Simulation summary

Ti3InH [Pm-3m] | r2SCAN | distance to the convex hull: 0.0 meV atom⁻¹ | atomisation energy per atom: 4.09 eV per atom | density of states at the Fermi energy: 0.86 per eV per atom | bare Sommerfeld coefficient: 10.15 mJ/(mol K²) | crystallographic density Dx: 5.92 g/cm³
monoclinic Pd₈GeSb₂ [C2/m] | r2SCAN | distance to the convex hull: 31 meV atom⁻¹ | atomisation energy per atom: 4.22 eV per atom | density of states at the Fermi energy: 0.36 per eV per atom | bare Sommerfeld coefficient: 9.3 mJ/(mol K²) | crystallographic density Dx: 10.76 g/cm³ | formation energy with SOC: -0.417 eV per atom
hexagonal ScIrGa [P6̄2m] | r2SCAN | distance to the convex hull: 29 meV atom⁻¹ | atomisation energy per atom: 5.58 eV per atom | density of states at the Fermi energy: 0.59 per eV per atom | bare Sommerfeld coefficient: 4.17 mJ/(mol K²) | crystallographic density Dx: 10.01 g/cm³ | formation energy with SOC: -0.904 eV per atom
orthorhombic Au₈In₂Al₃ [Cmmm] | r2SCAN | distance to the convex hull: 71 meV atom⁻¹ | atomisation energy per atom: 3.54 eV per atom | density of states at the Fermi energy: 0.30 per eV per atom | bare Sommerfeld coefficient: 9.2 mJ/(mol K²) | crystallographic density Dx: 12.43 g/cm³ | formation energy with SOC: -0.248 eV per atom
SrRuO3 [C2/c] | r2SCAN | distance to the convex hull: 134 meV atom⁻¹ | atomisation energy per atom: 5.24 eV per atom | density of states at the Fermi energy: 0.33 per eV per atom | bare Sommerfeld coefficient: 3.90 mJ/(mol K²) | crystallographic density Dx: 5.64 g/cm³ [measured: SrRuO3 (Pnma): Sommerfeld coefficient = 33 mJ/(mol K²); SrRuO3 (orthorhombic, Pnma): density = 6.484 g/cm³]
YCu5 [F-43m] | r2SCAN | distance to the convex hull: 26 meV atom⁻¹ | atomisation energy per atom: 4.10 eV per atom | density of states at the Fermi energy: 0.57 per eV per atom | bare Sommerfeld coefficient: 8.04 mJ/(mol K²) | crystallographic density Dx: 7.95 g/cm³
Rh2VAl [P4/mmm] | r2SCAN | distance to the convex hull: 23 meV atom⁻¹ | atomisation energy per atom: 5.57 eV per atom | density of states at the Fermi energy: 0.45 per eV per atom | bare Sommerfeld coefficient: 4.20 mJ/(mol K²) | crystallographic density Dx: 8.76 g/cm³
monoclinic MgPd₃Au [C2/c] | r2SCAN | distance to the convex hull: 10 meV atom⁻¹ | atomisation energy per atom: 3.92 eV per atom | density of states at the Fermi energy: 0.35 per eV per atom | bare Sommerfeld coefficient: 4.20 mJ/(mol K²) | crystallographic density Dx: 11.46 g/cm³ | formation energy with SOC: -0.435 eV per atom